First-principles data

[DFT (r2SCAN)] Mg2Hg2SeTe3 [P-4m2]: lowest optical phonon at the zone centre (negative if imaginary) = 20.81 cm⁻¹
[hybrid DFT (HSE06)] MgCd2Se3 [Cmc21], +1% biaxial strain in the (001) plane: lowest optical phonon at the zone centre (negative if imaginary) = 41.43 cm⁻¹